DFT results

PBE gives 3R-CuAlO2 a cell volume (hexagonal axes, Z = 3) of 123.0 Å³. PBE+D3(BJ) predicts that MgSnO2 in P4mm, no. 99 has a cell volume (4 atoms) of 68.38 Å³.